Simulation summary

r2SCAN predicts that the (100) surface plane of L12 FeNi$_3$ (FeNi-terminated, with 2 Ni beneath and, on the other side, terminated by 2 Ni, with FeNi beneath) has a mean surface energy γ of 2.61 J/m^2 and a mean tensile surface stress averaged over in-plane directions of 2.5 N/m.
HSE06 + SOC predicts that hole-type charge carriers in orthorhombic Ag$_2$GeO$_3$ (P2$_1$2$_1$2$_1$) has a Seebeck coefficient at 300 K and a carrier concentration of 1e+18 cm⁻³ of 604 uV/K, a Seebeck coefficient at 300 K and a carrier concentration of 1e+19 cm⁻³ of 406 uV/K, a Seebeck coefficient at 300 K and a carrier concentration of 1e+20 cm⁻³ of 212 uV/K and a Seebeck coefficient at 300 K and a carrier concentration of 1e+21 cm⁻³ of 53 uV/K.
DD-RSH-CAM gives antisite Cu on the Nb sublattice in tetragonal AgCu$_2$NbSe$_4$ (P$\bar{4}$2m) a (3−/2−) defect level above the top of the valence band of 2.36 eV and a (3−/2−) defect level below the bottom of the conduction band of 0.11 eV.
r2SCAN+U gives gaspéite (NiCO$_3$) (for T = 600 K) a 100 × F$_{cubic}$/F$_{harmonic}$ at classical thermal displacements of 17, a four-phonon percentage of the total scattering rate of heat-carrying phonons of 13 and a percentage contribution of tunneling to thermal conductivity of 6.
HSE06 predicts that monoclinic Ge$_4$SiSe$_6$ (Cc) has a computed band gap E$_g$ of 1.78 eV.
r2SCAN+rVV10 with HSE06 band edges gives a C substitutional on Sb in orthorhombic K$_2$AgSb (Cmcm) a (0/+) defect level above the top of the valence band of 0.48 eV, a (0/+) defect level below the bottom of the conduction band of 1.22 eV, a (−/0) defect level above the top of the valence band of 1.36 eV and a (−/0) defect level below the bottom of the conduction band of 0.34 eV.
r2SCAN+rVV10 gives monoclinic C$_{12}$H$_{20}$MnN$_6$O$_8$S$_2$ (C2/m) a nearest-neighbour bond length d(O–H) of 0.98 Å, a nearest-neighbour bond length d(C–H) of 1.08 Å, a nearest-neighbour bond length d(C–N) of 1.18 Å, a nearest-neighbour bond length d(O–N) of 1.29 Å, a nearest-neighbour bond length d(C–S) of 1.62 Å and a nearest-neighbour bond length d(Mn–N) of 2.15 Å.
SevenNet-0 (machine-learned potential) predicts that V6CoPd (Pm-3) has a min. optical phonon freq. at Γ (imag. as negative) of 76.71 cm⁻¹.